We ran DFT (r2SCAN) on Cd in Cu and found that its slope of the stacking-fault energy is -2.65 mJ/m² per at.%, its stacking-fault energy of the pure metal is 51.1 mJ/m² and its volume added per dissolved atom is 8.48 Å³.